tetragonal ZnCuZr4 (space group P4/mmm) by MACE-MPA-0 (machine-learned potential) -> incompressibility 103 GPa
monoclinic AgYP2S6 (space group Cc) by r2SCAN+U+rVV10 -> incompressibility 27 GPa
sarcopside Fe3P2O8 by r2SCAN+U -> incompressibility 98 GPa